Crystal & Space group & System & Method & Remark & VBM depth below vacuum [eV] \\
\hline
Cd2SeS(110) surface & I-42d & terminated by Cd2SeS over Cd2SeS, from the bulk band edges & r2SCAN+rVV10 & - & 6.14 \\
GaCr(BO3)2 & R-3 & (01-12) surface, ending in half a plane of B2O2 over 2 O, from the bulk band edges & r2SCAN+U & - & 8.15 \\
Sn2OF2(110) surface & C2/m & terminated by F over Sn, from the bulk band edges & r2SCAN+rVV10 & - & 5.43 \\
MoGaO4(110) surface & I4_1md & 6.9 Å film & HSE03 & doubtful: this k-mesh is coarse for a metal & 6.04 \\
GaAl3As4(11-20) surface & P6_3mc & - & r2SCAN+rVV10 & - & 5.54 \\
BaCu(SeO3)2 & C2/c & (201) surface, ending in half a plane of Ba over SeO, from the bulk band edges & r2SCAN & - & 5.43 \\
Cu2SiSe2S & Cmc21 & (100) surface & r2SCAN+rVV10 & - & 5.13 \\
Fr2KAlCl6(110) surface & Fm-3m & 11.2 Å film & r2SCAN & - & 6.55 \\
FeS6F2(011) surface & P-1 & terminated by S over S and F, from the bulk band edges & r2SCAN+rVV10 & - & 5.00 \\
Lu2CdS4 thiospinel(100) surface & - & terminated by half a layer of Cd over 2 S, from the bulk band edges & r2SCAN & - & 6.03 \\
Cs2PtCl4 (cesium tetrachloroplatinate(II)) & P4/mmm & (110) slab, terminated by half a layer of Cs over Cl, from the bulk band edges & HSE06 & - & 5.24 \\
RaTiO3(120) surface & Pbcm & - & r2SCAN & - & 6.07 \\
BaCu2S2(101) surface & I4/mmm & terminated by half a layer of Ba over Cu, from the bulk band edges & r2SCAN & - & 2.44 \\
Fe11O12(010) surface & P-1 & terminated by O over Fe4O3, from the bulk band edges & r2SCAN+U & - & 4.32 \\
C10H20CaN2O8S2(112) surface & P-1 & terminated by O over H, from the bulk band edges & r2SCAN+rVV10 & - & 7.06 \\
Sr3CuIrO6 & C2/c & (110) surface, ending in SrO over O, from the bulk band edges & HSE06 & - & 4.20 \\
In4AlP2As3 & Cm & (010) surface, 4.2 Å film & PBEsol & - & 5.35 \\
InSb2S4F & - & As substituting for Sb (5-fold site) in a sheet, 1 in 8 & PBEsol & doubtful & 5.94 \\
c-hafnium dioxide(111) surface & - & - & r2SCAN & - & 7.15 \\
ZnIn2As2Te(010) surface & Pmn2_1 & - & r2SCAN & - & 5.15 \\
PtSi3P2(20-3) surface & P1 & terminated by SiP over PtSi2P, from the bulk band edges & r2SCAN & - & 5.19 \\
LaTa7O19 (lanthanum heptatantalate) & P-6c2 & (0001) slab, terminated by half a layer of O over O, from the bulk band edges & r2SCAN & - & 9.30 \\
SrBi2O6(0001) surface & P6_3/mcm & terminated by half a layer of Sr over 3 O, from the bulk band edges & r2SCAN & - & 5.49 \\
Sr2MgP2(130) surface & Cmc2_1 & - & r2SCAN+rVV10 & - & 3.40 \\